DFT results

Formula	Theory	Work of separation [J/m²]	Shortest distance across [Å]	Contact potential [eV]
LiPb(10-11) [R-3m]/YRh$_{2}$(100) [Fd-3m] interface	r2SCAN+rVV10	2.20	2.61	-0.236